{"compound": "Ni₇Cu", "space_group": "Fm-3m, no. 225", "method": "r2SCAN", "total magnetic moment [μB per formula unit]": 4.68}
{"compound": "Y₄Sb₃Te₅", "space_group": "P-42m, no. 111", "method": "r2SCAN+rVV10", "total magnetic moment [μB per formula unit]": 0.00}
{"compound": "Pt₃Ni₆Cu₃C₅", "space_group": "P-62m, no. 189", "method": "PBE", "total magnetic moment [μB per formula unit]": 0.00}
{"compound": "K2NiF4-type Sr₂HfO₄", "method": "HSE06", "total magnetic moment [μB per formula unit]": 0.00}
{"compound": "LaFe₂Zn₂C", "space_group": "P4/mmm, no. 123", "method": "PBEsol", "total magnetic moment [μB per formula unit]": 0.22}
{"compound": "Li₂AlCrO₄", "space_group": "P2/c, no. 13", "method": "r2SCAN+U", "total magnetic moment [μB per formula unit]": 0.00}
{"compound": "SmRhIn", "space_group": "P-62m", "method": "r2SCAN", "remark": "4f moments left out", "total magnetic moment [μB per formula unit]": 0.00}
{"compound": "CuZr₄Se₄S₄", "space_group": "F-43m, no. 216", "method": "r2SCAN", "total magnetic moment [μB per formula unit]": 0.00}
{"compound": "Li4GeO4", "space_group": "Cmcm", "method": "r2SCAN", "total magnetic moment [μB per formula unit]": 0.00}
{"compound": "Sr2Hf2Ta3Fe4Sb5S2", "space_group": "I-4m2", "method": "r2SCAN", "total magnetic moment [μB per formula unit]": 0.00}
{"compound": "K₂AgFeF₆", "space_group": "Fm-3m, no. 225", "method": "PBEsol", "remark": "not the ground state", "total magnetic moment [μB per formula unit]": 5.00}
{"compound": "Ti₄Ni₂As₃", "space_group": "P2₁/m, no. 11", "method": "r2SCAN+rVV10", "total magnetic moment [μB per formula unit]": 0.00}
{"compound": "NiFeSe₂", "space_group": "P-4m2, no. 115", "method": "HSE06", "remark": "not the ground state", "total magnetic moment [μB per formula unit]": 4.0}
{"compound": "LaIrC₂", "space_group": "Amm2, no. 38", "method": "r2SCAN", "total magnetic moment [μB per formula unit]": 0.00}
{"compound": "La₃YO₆", "space_group": "R-3, no. 148", "method": "HSE06", "total magnetic moment [μB per formula unit]": 0.00}
{"compound": "Sr₆Sn₂NF", "space_group": "Fm-3m, no. 225", "method": "PBE", "total magnetic moment [μB per formula unit]": 0.00}